First-principles data

Task: estimate the PBEsol+DMFT result for tetragonal CoTa2 (space group I4/mcm).
Answer: electronic heat capacity coefficient γ 5.868 mJ/(mol K²)

Q: What does PET-OMAD-S (machine-learned potential) give for chalcopyrite CuBS2?
A: The lowest optical phonon at the zone centre (negative if imaginary) is 102.3 cm⁻¹, the mean linear thermal expansion coefficient at 300 K is 6.981 10⁻⁶/K, the mean Grüneisen parameter at 300 K is 1.084, the heat capacity at constant pressure at 300 K is 78.44 J/(mol K) and the entropy at 298.15 K is 81.72 J/(mol K).

Q: What does PBEsol+DMFT give for Ti4Co2AgIn4 (space group P2/m) (-2.4% biaxial strain in the (001) plane)?
A: The electronic heat capacity coefficient γ is 21.98 mJ/(mol K²).

Task: estimate the PBEsol+DMFT result for tetragonal Ni4CoY2Si3 (space group P-4m2) (pressurized to 2 GPa).
Answer: electronic heat capacity coefficient γ 42.13 mJ/(mol K²)

Q: What does harmonic phonons (r2SCAN, with PBEsol+U's Born charges) give for rhombohedral Ga12NiO19 (space group R-3)?
A: The ratio of the lowest phonon gap's upper edge to its lower (1 if there is no gap) by r2SCAN is 1.02, the zero-point energy by r2SCAN is 72.2 meV per atom, the vibrational entropy at 298 K by r2SCAN is 554 J/(mol K) and the harmonic heat capacity at 298 K by r2SCAN is 586 J/(mol K).

Task: estimate the r²SCAN result for orthorhombic SbP2O6 (space group Cmcm).
Answer: energy above hull 95 meV/atom, cohesive energy 4.87 eV/atom, states at Fermi level 0.05 per eV per atom, unenhanced Sommerfeld coefficient 1.08 mJ/(mol K²), density 3.72 g/cm³ and formation energy with spin-orbit coupling -1.938 eV/atom

Q: What does r2SCAN+rVV10 give for Ge19S9Te72 glass (remark: a learned potential made the glass)?
A: The vibrational entropy at 300 K is 5.66 k_B per atom and the zero-point energy is 21.6 meV/atom.

Task: estimate the PBEsol+DMFT result for NbP2 (space group C2/m).
Answer: electronic heat capacity coefficient γ 0.300 mJ/(mol K²)

Q: What does PBEsol+DMFT give for monoclinic NiPtSe4 (space group C2/m)?
A: The electronic heat capacity coefficient γ is 6.630 mJ/(mol K²).

Task: estimate the r2SCAN+U+rVV10 result for monoclinic Cu2KCs2Br6 (space group C2/m).
Answer: energy above hull 64 meV/atom, states at Fermi level 0.32 per eV per atom, unenhanced Sommerfeld coefficient 8.4 mJ/(mol K²) and density 3.86 g/cm³

Q: What does r²SCAN give for monoclinic GaMn2BiS6 (space group P2_1/m)?
A: The energy above hull is 42 meV/atom, the cohesive energy is 3.66 eV/atom, the states at Fermi level is 0.30 per eV per atom, the unenhanced Sommerfeld coefficient is 7.1 mJ/(mol K²), the density is 4.48 g/cm³ and the formation energy with spin-orbit coupling is -0.704 eV/atom.

Task: estimate the r²SCAN result for tetragonal Al4Cr3 (space group I4/mmm).
Answer: energy above hull 115 meV/atom, cohesive energy 3.65 eV/atom, states at Fermi level 0.34 per eV per atom, unenhanced Sommerfeld coefficient 5.60 mJ/(mol K²) and density 4.53 g/cm³

Q: What does r2SCAN+rVV10 give for MgCdTe2 (space group P-4m2)?
A: The vibrational entropy (50 K) is 34.8 J/(mol K), the vibrational entropy (100 K) is 76.0 J/(mol K), the vibrational entropy (200 K) is 133.6 J/(mol K), the vibrational entropy (298 K) is 170.8 J/(mol K), the vibrational entropy (600 K) is 238.8 J/(mol K) and the vibrational entropy (1000 K) is 289.6 J/(mol K).

Task: estimate the r²SCAN result for tetragonal ZnCoZr6 (space group I4/mmm).
Answer: energy above hull 43 meV/atom, cohesive energy 5.16 eV/atom, states at Fermi level 0.81 per eV per atom, unenhanced Sommerfeld coefficient 15.28 mJ/(mol K²) and density 6.82 g/cm³

Q: What does r2SCAN+rVV10 give for monoclinic BaAs2P (space group C2/m)?
A: The isochoric heat capacity (50 K) is 36.8 J/(mol K), the isochoric heat capacity (100 K) is 64.8 J/(mol K), the isochoric heat capacity (200 K) is 86.0 J/(mol K), the isochoric heat capacity (298 K) is 92.8 J/(mol K), the isochoric heat capacity (600 K) is 98.0 J/(mol K) and the isochoric heat capacity (1000 K) is 99.2 J/(mol K).

Task: estimate the r2SCAN+rVV10 result for orthorhombic potassium triselenide (K2Se3) (space group Cmc2_1).
Answer: vibrational entropy (50 K) 37.0 J/(mol K), vibrational entropy (100 K) 93.0 J/(mol K), vibrational entropy (200 K) 168.0 J/(mol K), vibrational entropy (298 K) 215.5 J/(mol K), vibrational entropy (600 K) 301.0 J/(mol K) and vibrational entropy (1000 K) 364.5 J/(mol K)